With HSE06, we obtain for Sr3CdO4 in Pm-3m a unit cell volume (Z = 1) of 129.5 Å³.
Calculations on rock-salt CdTe in Fm-3m with PBE (remark: doubtful) yield a unit-cell volume (8 atoms) of 227.7 Å³ and a volume per atom of 28.46 Å³.
Calculations on Ta6WCo5 in Immm, orthorhombic with MACE-MPA-0 (machine-learned potential) (remark: not the ground state) yield a cell volume (24 atoms) of 354.6 Å³.
With HSE03, we obtain for Fe7Al2 in P-3m1 (remark: doubtful) a unit cell volume of 114.5 Å³, a number of formula units Z of 1 and a volume per atom of 12.72 Å³.
With HSE06+D3(BJ), we obtain for NbVS3Te in P3m1 a conventional cell volume of 113.2 Å³, a number of formula units Z of 1 and a volume per atom of 18.87 Å³.
Calculations on Hf2CB in I41/amd with PBEsol yield a unit cell volume (16 atoms) of 206.3 Å³.
With r2SCAN+rVV10, we obtain for Rb2Hg2PuTe4 in C2/m, monoclinic a unit cell volume of 643.5 Å³ and a number of formula units Z of 2.
Calculations on GaAl4P5 in I-4, tetragonal with GFN1-xTB (tight binding) yield a unit cell volume of 432.2 Å³, a number of formula units Z of 2 and a volume per atom of 21.61 Å³.